HfMnRuIr [F-43m, #216]; r2SCAN meta-GGA; energy above the hull (EAH) 29 meV atom⁻¹; cohesion energy 6.39 eV per atom; electronic DOS g(EF) 0.87 per eV per atom; bare Sommerfeld coefficient 8.16 mJ/(mol K²); density ρ 14.05 g/cm³; ΔEf with SOC -0.640 eV per atom
Fe6IrSi [P4/mmm]; r2SCAN meta-GGA; energy above the hull (EAH) 72 meV atom⁻¹; cohesion energy 5.11 eV per atom; electronic DOS g(EF) 0.77 per eV per atom; bare Sommerfeld coefficient 14.48 mJ/(mol K²); density ρ 9.53 g/cm³; ΔEf with SOC -0.137 eV per atom
Ti6CN [C2/m, #12]; r2SCAN meta-GGA; energy above the hull (EAH) 60 meV atom⁻¹; cohesion energy 5.84 eV per atom; electronic DOS g(EF) 0.66 per eV per atom; bare Sommerfeld coefficient 12.48 mJ/(mol K²); density ρ 4.57 g/cm³
LaZr2Sn [Cmcm, #63]; r2SCAN meta-GGA; energy above the hull (EAH) 0.0 meV atom⁻¹; cohesion energy 5.16 eV per atom; electronic DOS g(EF) 0.81 per eV per atom; bare Sommerfeld coefficient 7.64 mJ/(mol K²); density ρ 6.53 g/cm³; ΔEf with SOC -0.516 eV per atom
Bi3IrO7 [P-1, #2]; r2SCAN meta-GGA; energy above the hull (EAH) 0.0 meV atom⁻¹; cohesion energy 4.25 eV per atom; electronic DOS g(EF) 0.10 per eV per atom; bare Sommerfeld coefficient 2.5 mJ/(mol K²); density ρ 9.69 g/cm³; ΔEf with SOC -1.060 eV per atom
AuSnTe3 [P-1, #2]; r2SCAN+rVV10; energy above the hull (EAH) 74 meV atom⁻¹; cohesion energy 3.04 eV per atom; electronic DOS g(EF) 0.19 per eV per atom; bare Sommerfeld coefficient 2.25 mJ/(mol K²); density ρ 7.17 g/cm³; ΔEf with SOC -0.078 eV per atom
Cu3SnO4 [Cm, #8]; r2SCAN meta-GGA; energy above the hull (EAH) 270 meV atom⁻¹; cohesion energy 4.10 eV per atom; electronic DOS g(EF) 0.24 per eV per atom; bare Sommerfeld coefficient 4.56 mJ/(mol K²); density ρ 6.13 g/cm³; ΔEf with SOC -0.814 eV per atom
Ti2RhIn [P4/mmm]; r2SCAN meta-GGA; energy above the hull (EAH) 49 meV atom⁻¹; cohesion energy 4.82 eV per atom; electronic DOS g(EF) 0.93 per eV per atom; bare Sommerfeld coefficient 8.76 mJ/(mol K²); density ρ 7.64 g/cm³
Ag2Br2Cl [C2/m, #12]; r2SCAN+rVV10; energy above the hull (EAH) 8 meV atom⁻¹; cohesion energy 2.58 eV per atom; electronic DOS g(EF) 0.35 per eV per atom; bare Sommerfeld coefficient 4.15 mJ/(mol K²); density ρ 5.46 g/cm³
Sc8Ni2Rh [C2/m, #12]; r2SCAN meta-GGA; energy above the hull (EAH) 0.0 meV atom⁻¹; cohesion energy 4.66 eV per atom; electronic DOS g(EF) 0.82 per eV per atom; bare Sommerfeld coefficient 21.3 mJ/(mol K²); density ρ 4.44 g/cm³
La3Y3Si4 [Amm2]; r2SCAN meta-GGA; energy above the hull (EAH) 94 meV atom⁻¹; cohesion energy 4.96 eV per atom; electronic DOS g(EF) 0.70 per eV per atom; bare Sommerfeld coefficient 16.4 mJ/(mol K²); density ρ 5.15 g/cm³
Rh5Zn2InB2 [P4/mbm, #127]; r2SCAN meta-GGA; energy above the hull (EAH) 83 meV atom⁻¹; cohesion energy 4.90 eV per atom; electronic DOS g(EF) 0.26 per eV per atom; bare Sommerfeld coefficient 6.2 mJ/(mol K²); density ρ 9.90 g/cm³
Hf6CrSn2 [P-62m, #189]; r2SCAN meta-GGA; energy above the hull (EAH) 18 meV atom⁻¹; cohesion energy 5.59 eV per atom; electronic DOS g(EF) 0.65 per eV per atom; bare Sommerfeld coefficient 13.68 mJ/(mol K²); density ρ 11.85 g/cm³; ΔEf with SOC -0.242 eV per atom
La8P3OSe4 [R-3m, #166]; r2SCAN+rVV10; energy above the hull (EAH) 72 meV atom⁻¹; cohesion energy 5.84 eV per atom; electronic DOS g(EF) 0.38 per eV per atom; bare Sommerfeld coefficient 14.4 mJ/(mol K²); density ρ 6.02 g/cm³
TiMo5Ga2 [P-4m2]; r2SCAN meta-GGA; energy above the hull (EAH) 5 meV atom⁻¹; cohesion energy 5.06 eV per atom; electronic DOS g(EF) 0.55 per eV per atom; bare Sommerfeld coefficient 10.32 mJ/(mol K²); density ρ 9.14 g/cm³
Y4GaSe3 [Pm-3m, #221]; r2SCAN meta-GGA; energy above the hull (EAH) 4 meV atom⁻¹; cohesion energy 5.12 eV per atom; electronic DOS g(EF) 0.27 per eV per atom; bare Sommerfeld coefficient 5.12 mJ/(mol K²); density ρ 5.64 g/cm³
AgV4Se8 [C2/m]; r2SCAN meta-GGA; energy above the hull (EAH) 5 meV atom⁻¹; cohesion energy 4.01 eV per atom; electronic DOS g(EF) 0.27 per eV per atom; bare Sommerfeld coefficient 8.2 mJ/(mol K²); density ρ 5.60 g/cm³
BaCaPdZn [R3m, #160]; r2SCAN+rVV10; energy above the hull (EAH) 53 meV atom⁻¹; cohesion energy 3.07 eV per atom; electronic DOS g(EF) 0.56 per eV per atom; bare Sommerfeld coefficient 5.32 mJ/(mol K²); density ρ 4.48 g/cm³
Ba3Au2Zn2As4 [P-3m1, #164]; r2SCAN+rVV10; energy above the hull (EAH) 43 meV atom⁻¹; cohesion energy 3.65 eV per atom; electronic DOS g(EF) 0.04 per eV per atom; bare Sommerfeld coefficient 1.0 mJ/(mol K²); density ρ 7.22 g/cm³; ΔEf with SOC -0.935 eV per atom
Ta2Fe5AlB2 [P4/mbm, #127]; r2SCAN meta-GGA; energy above the hull (EAH) 138 meV atom⁻¹; cohesion energy 5.82 eV per atom; electronic DOS g(EF) 0.34 per eV per atom; bare Sommerfeld coefficient 8.1 mJ/(mol K²); density ρ 10.66 g/cm³; ΔEf with SOC -0.302 eV per atom
YPt2Al4 [Pnma]; r2SCAN meta-GGA; energy above the hull (EAH) 28 meV atom⁻¹; cohesion energy 5.30 eV per atom; electronic DOS g(EF) 0.37 per eV per atom; bare Sommerfeld coefficient 6.16 mJ/(mol K²); density ρ 8.04 g/cm³; ΔEf with SOC -1.034 eV per atom
Ag14SnGe [Amm2, #38]; r2SCAN meta-GGA; energy above the hull (EAH) 51 meV atom⁻¹; cohesion energy 2.91 eV per atom; electronic DOS g(EF) 0.26 per eV per atom; bare Sommerfeld coefficient 9.8 mJ/(mol K²); density ρ 9.95 g/cm³; ΔEf with SOC 0.052 eV per atom
LaMgCu4 [F-43m]; r2SCAN meta-GGA; energy above the hull (EAH) 23 meV atom⁻¹; cohesion energy 3.69 eV per atom; electronic DOS g(EF) 0.49 per eV per atom; bare Sommerfeld coefficient 6.96 mJ/(mol K²); density ρ 7.02 g/cm³
BaMgAs2 [Fmm2, #42]; r2SCAN+rVV10; energy above the hull (EAH) 43 meV atom⁻¹; cohesion energy 3.59 eV per atom; electronic DOS g(EF) 0.03 per eV per atom; bare Sommerfeld coefficient 0.32 mJ/(mol K²); density ρ 4.79 g/cm³